Task: estimate the SevenNet-0+D3(BJ) (machine-learned potential) result for KLaTi2O6 [P4/mmm].
Answer: volume of the unit cell (Z = 1) 119.7 Å³ and volume per atom 11.97 Å³

Task: estimate the r²SCAN+rVV10 result for La₃SbP₂ [Immm].
Answer: unit cell volume 360.0 Å³ and number of atoms in the cell 12

Q: What does MACE-MPA-0 (machine-learned potential) give for LiFe₂ZnAs₂ [Pmma]?
A: The unit cell volume is 174.1 Å³ and the number of atoms in the cell is 12.

Q: What does HISS give for RbYSTe [R3m]?
A: The conventional cell volume (hexagonal axes, Z = 3) is 382.3 Å³.

Q: What does DFT (r2SCAN) give for luzonite-type InGa₃As₄?
A: The cell volume V is 193.3 Å³, the number of formula units Z is 1 and the volume per atom is 24.17 Å³.

Q: What does DFT (PBEsol) give for β-cristobalite silicon(IV) oxide [I4̄2d]?
A: The cell volume V (12 atoms) is 183.9 Å³.

Task: estimate the DFT (PBE) result for InGaSb2 [P3m1].
Answer: volume of the conventional unit cell 133.0 Å³, number of atoms in the cell 4 and volume per atom 33.26 Å³

Q: What does DFT (r2SCAN) give for Na₂HgSnS₄ [Pmn2₁]?
A: The unit cell volume (16 atoms) is 434.9 Å³.

Task: estimate the r²SCAN+rVV10 result for LaRu2B2 [Fddd].
Answer: cell volume 600.1 Å³, number of formula units Z 8 and volume per atom 15.00 Å³

Task: estimate the MEAM (force field) result for FeCo₅ [P6̄2m].
Answer: cell volume V (6 atoms) 67.29 Å³ and volume per atom 11.21 Å³

Task: estimate the PET-OMAD-S (machine-learned potential) result for Ti₂NiPtGe₂ [P4̄m2].
Answer: volume of the conventional unit cell (6 atoms) 95.88 Å³

Task: estimate the PBE0 result for russellite bismuth tungsten oxide.
Answer: volume of the unit cell (36 atoms) 507.6 Å³ and volume per atom 14.10 Å³

Q: What does MACE-MPA-0 (machine-learned potential) give for CaPbHf₂O₆ [P4/mmm]?
A: The volume of the conventional unit cell (10 atoms) is 140.7 Å³.

Task: estimate the hybrid DFT (HSE06) result for C40 niobium disilicide [P6₄22].
Answer: unit cell volume (9 atoms) 129.8 Å³

Q: What does MS2 give for Zr₃NiCu₂Al₃ [P6̄2m]?
A: The unit cell volume (Z = 1) is 145.1 Å³.

Task: estimate the PET-OMat-S (machine-learned potential) result for NbPd [P4/nmm].
Answer: unit cell volume 67.49 Å³ and number of atoms in the cell 4

Task: estimate the SevenNet-l3i5 (machine-learned potential) result for SnSiO4 [F-43m].
Answer: volume of the unit cell (24 atoms) 546.3 Å³

Q: What does EAM (force field) give for Au₇Ag [Pmmm]?
A: The unit-cell volume is 135.3 Å³ and the number of atoms in the cell is 8.

Task: estimate the SOGGA11 result for Nb2CoAl3 [Cmmm].
Answer: unit-cell volume (12 atoms) 185.2 Å³

Task: estimate the rev-vdW-DF2 result for Mo₂STe₃ [P3m1].
Answer: cell volume V 139.3 Å³ and number of formula units Z 1

Task: estimate the DFT-LDA result for NaInTiF₆ [P312].
Answer: volume of the conventional unit cell 139.0 Å³, number of formula units Z 1 and volume per atom 15.44 Å³

Q: What does PET-OMat-S (machine-learned potential) give for Zn₆B₂C₃O₃ [Pmm2]?
A: The cell volume V (14 atoms) is 166.7 Å³.

Task: estimate the r²SCAN+rVV10 result for CsKSnTe₂Se [P1̄].
Answer: volume of the unit cell (Z = 2) 481.6 Å³

Q: What does DFT (r2SCAN) give for Au₂CuSn₃ [Cmcm]?
A: The unit-cell volume (Z = 4) is 518.9 Å³.